Task: estimate the r2SCAN with HSE06 band edges result for Nd_Ba in Ba6 Nb4 O18 Sn1 [#166] (6c site (0, 0, 0.09)) (remark: further charges may be stable).
Answer: PL FWHM (300 K, hole capture, initial charge 0) 0.65 eV

Q: What does r2SCAN+rVV10 give for Dy1 Na1 Se2 [#166]?
A: The Na RMS displacement per axis at 0 K is 0.072 Å, the Dy RMS displacement per axis at 0 K is 0.035 Å and the Se RMS displacement per axis at 0 K is 0.042 Å.

Q: What does r²SCAN give for Ca4 Cu1 Zn1 [#123]?
A: The unscreened free-carrier plasma energy ħω_p is 4.34 eV, the lowest principal unscreened plasma frequency is 4.24 eV, the lowest plasmon excitation energy is 9.80 eV, the −Re(ε)/Im(ε) at a wavelength of 633 nm is 1.6, the solar absorptance at zero transmittance is 30 % and the visible light transmittance of a 10 nm film is 57 %.

Q: What does r²SCAN give for Ca1 La6 Sc1 [#123]?
A: The volume per atom is 37.4 Å³/atom.

Q: What does r²SCAN give for H6 Na1 Os1 Y1 [#216] (P = 8 GPa)?
A: The lowest zone-center optical phonon frequency (negative if imaginary) is 182.4 1/cm, the direction-averaged optical dielectric constant is 4.994, the polarization-averaged long-wavelength refractive index is 2.235 and the birefringence Δn (ne − no) is 0.000.

Q: What does HSE give for B1 Be1 H5 [#24]?
A: The calculated lowest direct bandgap is 7.02 eV.

Q: What does r²SCAN give for C2 Ta1 Y1 [#166]?
A: The electronic density of states near the Fermi level (within about 0.2 eV) is 0.147 states/eV per atom, the Drude ħω_p (rms average over x, y and z) is 3.345 eV, the free-carrier plasma energy in the ab plane is 3.321 eV, the c-axis Drude plasma frequency is 3.390 eV, the orientation-averaged ρλ product is 28.82 10⁻¹⁶ Ω m² and the resistivity–mean free path product in the basal plane is 30.15 10⁻¹⁶ Ω m².

Task: estimate the r²SCAN result for Ir1 Nb6 Ta1 [#65].
Answer: formation energy -0.23 eV atom⁻¹

Q: What does r²SCAN give for B31 rhodium silicide?
A: The ρ is 7.96 g/cm3, the energy relative to competing phases is -49 meV atom⁻¹, the cohesive energy is 5.90 eV atom⁻¹ and the D(EF) is 0.27 per eV per atom.
In the lab, RhSi (Pnma) shows a density of 8.071 g/cm³ (MnP type, X-ray density).

Task: estimate the r2SCAN+rVV10 result for Y2C(0001) deposited on Hf5Si3(10-11).
Answer: separation work 2.36 J/m2, d_min (film–substrate) 2.78 Å and work function difference (Y2C minus Hf5Si3) 0.00951 eV

Task: estimate the r²SCAN result for Ba3AuAl4 [Pmmn].
Answer: Ba-5d N(EF) per eV per Ba atom 0.30, Au-5d N(EF) per eV per Au atom 0.089 and Al-3p N(EF) per eV per Al atom 0.38

Q: What does r²SCAN give for Al4 Au1 Ba2 Pd1 [#38]?
A: The ⟨V_Bader⟩(Ba) is 29.5 Å^3, the ⟨V_Bader⟩(Pd) is 34.0 Å^3, the ⟨V_Bader⟩(Au) is 37.1 Å^3 and the ⟨V_Bader⟩(Al) is 17.6 Å^3.

Q: What does r²SCAN give for the (116) B2 Co2 Ta1 surface [#139] (non-spin-polarized)?
A: The work function is 4.49 eV.

Task: estimate the r²SCAN result for BaYMg17 [R3m].
Answer: Ba-5d N(EF) per eV per Ba atom 1.31 and Y-4d N(EF) per eV per Y atom 1.51

Q: What does r2SCAN+rVV10 give for As4 Ba3 Zn2 [#12] (remark: metallic, and in good metals electrons carry most of the heat)?
A: The B/G ratio is 1.62, the longitudinal sound velocity is 3.90 km/s, the transverse sound velocity is 2.27 km/s, the mean sound velocity vm is 2.51 km/s, the Debye temperature is 248 K and the theoretical minimum κL is 0.51 W/m-K.

Task: estimate the SOGGA result for YLaAl4 [F-43m].
Answer: electronic density of states near the Fermi level (within about 0.2 eV) 0.703 states/eV per atom

Task: estimate the r²SCAN result for L10 FePd [P4/mmm] (at 300 K) (remark: metallic, and in good metals electrons carry most of the heat; the lattice part leaves out scattering by electrons, so may be too high).
Answer: electronic contribution to the thermal conductivity (WF law, PBEsol, 300 K) 320 W/m-K, lattice thermal conductivity 8.4 W/m-K, isotopically pure lattice thermal conductivity 8.5 W/m-K, κL at 100 nm grain size 6.6 W/m-K, lattice thermal diffusivity 2.9 mm²/s, isochoric heat capacity Cv 2.86 MJ/(m³ K) and heat-capacity-weighted phonon–phonon linewidth in per cent of frequency 2.2

Q: What does LDA give for tetradymite-type Bi2Te2Se (uniaxial ε_[1-100] = +3%, ε⊥ = 0)?
A: The lowest zone-center optical phonon frequency (negative if imaginary) is 38.77 1/cm.

Q: What does r²SCAN give for Mg2 N3 V1 [#36]?
A: The adhesion work on the Ag(001) surface (r2SCAN meta-GGA) is 0.69 J/m2, the r2SCAN interface energy with Ag(001) is 1.68 J/m2 and the ratio of work of adhesion to work of cohesion for the interface with Ag(001) (DFT-r2SCAN) is 0.35.

Task: estimate the r2SCAN + SOC result for free carriers (electrons) in ordered Hg0.5Cd0.5S [#160] (remark: The undoped crystal's own electrons and holes change the coefficient by 10 μV/K or more up to 10¹⁸ per cm³ at 900 K, and the second set's often at heavier doping and lower temperature too. Those values hang on the gap, and on giving electrons and holes the same relaxation time. r2SCAN usually makes a gap too narrow. HSE06 gives these bands a gap of 1.11 eV).
Answer: absolute Seebeck coefficient S(T = 600 K) at doping level N = 1e+18 cm⁻³ -264 μV K⁻¹ and absolute Seebeck coefficient S(T = 600 K) at doping level N = 1e+19 cm⁻³ -112 μV K⁻¹

Task: estimate the r2SCAN+rVV10 result for a-Ge0.21As0.19Sb0.22Se0.38 (remark: a learned potential made the glass).
Answer: mean Born effective charge of arsenic -0.40 e, mean Born effective charge of germanium 2.11 e, mean Born effective charge of antimony 1.75 e and mean Born effective charge of selenium -2.03 e

Task: estimate the HSE06 + SOC result for electrons in AgSb(PO4)2 [P-3].
Answer: absolute Seebeck coefficient S(T = 600 K) at doping level N = 1e+18 cm⁻³ -508 μV K⁻¹, absolute Seebeck coefficient S(T = 600 K) at doping level N = 1e+19 cm⁻³ -312 μV K⁻¹ and absolute Seebeck coefficient S(T = 600 K) at doping level N = 1e+20 cm⁻³ -135 μV K⁻¹

Task: estimate the r²SCAN result for La4PtIn3 [Pmm2] (on the lattice of La4NiIn3).
Answer: mean nearest-neighbour (NN) spacing 2.987 Å and mean bond length between the Pt site and its 9 nearest neighbours 3.149 Å

Task: estimate the r2SCAN+U result for Fe1 Mg1 O3 [#62].
Answer: Fe-3d N(EF) per eV per Fe atom 0.14 and O-2p N(EF) per eV per O atom 0.16